First-principles data

| Crystal | Space group | Functional | Remark | Result |
|---|---|---|---|---|
| MnCN2 (manganese carbodiimide) | P63/mmc | hybrid DFT (HSE06) | not the ground state | magnetic moment 5.0 μB per formula unit |
| Y6IrAs2 (yttrium iridium arsenide) | P-62m | r²SCAN+rVV10 | - | total spin moment 3.54 μB per formula unit |
| WMnIrRh | I-4m2 | DFT-PBEsol | not the ground state | total magnetic moment per formula unit 1.53 μB |
| NiCoMnF6 (nickel cobalt manganese fluoride) | Cmmm | r²SCAN+U | - | net moment m per formula unit 1.00 μ_B |
| Mg7Mn2V3O12 (magnesium manganese vanadium oxide) | P-1 | r²SCAN+U | - | total magnetic moment per formula unit 0.00 μB |
| Fe3Si | Fm-3m | DFT (r2SCAN) | - | magnetic moment per formula unit 6.62 μB |
| Ni2AlSn2 | P-3m1 | DFT-PBEsol | - | total magnetic moment 0.00 μB per formula unit |
| BaCo2O3 (barium cobalt oxide) | P2/m | hybrid DFT (HSE06) | another spin order may be lower | net moment per formula unit 2.00 μB |